DFT results

According to MACE-MPA-0 (machine-learned potential), monoclinic Y6CP2S3 in C2/m, No. 12 has a volume of 21.1 Å^3/atom. According to r2SCAN+rVV10, cubic cesium tetrathioarsenate in I-43m, No. 217 has a net magnetic moment μ of 0.00 μB/atom.